Computed values

At the HSEsol level, BaNiSi2 (P21/m) shows a density of states N(E) averaged over approximately EF ± 0.4 eV of 0.428 states/eV per atom.
According to BEEF-vdW, Ti8Mo2NiPt (I4/mmm) has a density of states N(E) averaged over approximately EF ± 0.4 eV of 1.352 states/eV per atom.
According to r2SCAN+D3(BJ)-ATM, C6H12AgN2O8 (P-1) (-2.4% (001) biaxial strain) has a density of states N(E) averaged over approximately EF ± 0.4 eV of 0.097 states/eV per atom.
According to r2SCAN+SOC, the neutral point defect Ga_Y in SrYZn2Ga2 (P-3m1) (calculated in a cell of 24 atoms) has a density of states N(E) averaged over approximately EF ± 0.4 eV of 0.410 states/eV per atom.
At the HSE06 level, the point defect Hf_Zr in ZrTiN (Pmmn) (with 12.5% hafnium) shows a density of states N(E) averaged over approximately EF ± 0.4 eV of 0.500 states/eV per atom.
At the HSE06 level, a neutral Ni-on-Cu antisite (site 1 of 2) in Zr2RhNiCu2In2 (P-4m2) (32-atom cell) shows a density of states N(E) averaged over approximately EF ± 0.4 eV of 0.448 states/eV per atom.
According to HSE03, the point defect C_N (site 1 of 2) in Ga5AlN2As4 (Cm) (1 in every 6 substituted) has a density of states N(E) averaged over approximately EF ± 0.4 eV of 0.099 states/eV per atom.
According to PBEsol, the point defect Zn_Sn (next to 6 In and 6 Sn) in In7Sn5 (Pmm2) (1 in every 15 substituted) has a density of states N(E) averaged over approximately EF ± 0.4 eV of 0.456 states/eV per atom.
At the r2SCAN level, La4Ga3Al (Pmm2) shows a density of states N(E) averaged over approximately EF ± 0.4 eV of 0.908 states/eV per atom.
According to LDA+SOC, Ge3C (P-4m2) has a density of states N(E) averaged over approximately EF ± 0.4 eV of 0.120 states/eV per atom.
According to HISS, Sc3Hf5N8 (R-3m) has a density of states N(E) averaged over approximately EF ± 0.4 eV of 0.206 states/eV per atom.
According to LDA, MnAl2 (P4/mmm) has a density of states N(E) averaged over approximately EF ± 0.4 eV of 0.766 states/eV per atom and a largest on-site spin moment of 0.000 μ_B.
According to PBEsol, VSn2 (Fddd) has a density of states N(E) averaged over approximately EF ± 0.4 eV of 0.692 states/eV per atom and an energy relative to the P6422 phase of -194.4 meV/atom.
According to BEEF-vdW, MgScCu4 (F-43m) has a density of states N(E) averaged over approximately EF ± 0.4 eV of 0.497 states/eV per atom.
At the HSE03+SOC level, the neutral point defect V_O (next to 2 Sn) in Ba3AlSn2O9 (P-3m1) (calculated in a cell of 30 atoms) shows a density of states N(E) averaged over approximately EF ± 0.4 eV of 0.000 states/eV per atom.
According to PBEsol, AgAu2Cu5 (Cmmm) has a density of states N(E) averaged over approximately EF ± 0.4 eV of 0.277 states/eV per atom, a modulus of rigidity (Hill average) of 48.16 GPa, a VRH-averaged elastic modulus E of 131.5 GPa, a Γ-point frequency of the computational cell's topmost phonon branch of 219.7 cm-1, an E_mix (ref. Au3Cu5 and Ag3Cu5, both Cmmm) of -16.46 meV/atom and a ν_VRH of 0.365.
According to r2SCAN, MnAlSn (P4/nmm) (AFM ↑↑↓↓) has a density of states N(E) averaged over approximately EF ± 0.4 eV of 0.472 states/eV per atom and a largest on-site spin moment of 3.343 μ_B.
At the PBEsol level, the point defect Y_V in D022 VAl3 (1 in every 9 substituted) shows a density of states N(E) averaged over approximately EF ± 0.4 eV of 0.342 states/eV per atom.
According to LDA, Pb3SnO (Pm-3m) has a density of states N(E) averaged over approximately EF ± 0.4 eV of 0.293 states/eV per atom.
At the PBEsol level, Cu7Zn (Fm-3m) shows a density of states N(E) averaged over approximately EF ± 0.4 eV of 0.291 states/eV per atom.
According to r2SCAN+rVV10, the point defect Ga_Zn in Fe3ZnC (Pm-3m) (1 in every 8 substituted) has a density of states N(E) averaged over approximately EF ± 0.4 eV of 0.791 states/eV per atom, a near-EF spin polarization of -57.22 %, a net spin magnetic moment per cell of 55.38 μ_B and a largest on-site spin moment of 2.397 μ_B.
According to OFR2, Mo2C (Pbcn) has a density of states N(E) averaged over approximately EF ± 0.4 eV of 0.573 states/eV per atom.
At the r2SCAN+D3(BJ) level, Ti8SnGeN4O2 (Imm2) (-3.6% biaxial strain in the (001) plane) shows a density of states N(E) averaged over approximately EF ± 0.4 eV of 0.473 states/eV per atom.
At the HSEsol level, Sc4BiSe3 (P2/c) shows a density of states N(E) averaged over approximately EF ± 0.4 eV of 0.444 states/eV per atom.
According to PBEsol, Ba3CuAg2O6 (C2/m) has a density of states N(E) averaged over approximately EF ± 0.4 eV of 0.292 states/eV per atom, a modulus of rigidity (Hill average) of 52.05 GPa, a VRH-averaged elastic modulus E of 133.2 GPa, a Γ-point frequency of the computational cell's topmost phonon branch of 478.9 cm-1, an E_mix (ref. BaCuO2 and BaAgO2, both P4/mmm) of -6.639 meV/atom and a ν_VRH of 0.280.
According to optPBE-vdW, HfTiNbPd (Cmm2) has a density of states N(E) averaged over approximately EF ± 0.4 eV of 1.008 states/eV per atom.
At the r2SCAN level, Ca2Au2Ga (C2/m) shows a density of states N(E) averaged over approximately EF ± 0.4 eV of 0.438 states/eV per atom and a Γ-point frequency of the computational cell's topmost phonon branch of 202.2 cm-1.
According to OFR2, Lu2NAs (R-3m) has a density of states N(E) averaged over approximately EF ± 0.4 eV of 0.167 states/eV per atom.
At the HSE06 level, the neutral point defect V_S in Sc2SbS (R3m) (calculated in a cell of 28 atoms) shows a density of states N(E) averaged over approximately EF ± 0.4 eV of 0.471 states/eV per atom.
According to vdW-DF3-opt2, AlB2N2P (P3m1) has a density of states N(E) averaged over approximately EF ± 0.4 eV of 0.071 states/eV per atom.
At the r2SCAN level, LaYInGa (P4mm) shows a density of states N(E) averaged over approximately EF ± 0.4 eV of 0.555 states/eV per atom.
At the HSEsol level, the point defect Cu_V (site 1 of 3) in V5S8 (C2/m) (1 in every 10 substituted) shows a density of states N(E) averaged over approximately EF ± 0.4 eV of 0.085 states/eV per atom, a near-EF spin polarization of 30.11 %, a net spin magnetic moment per cell of 10 μ_B and a largest on-site spin moment of 1.866 μ_B.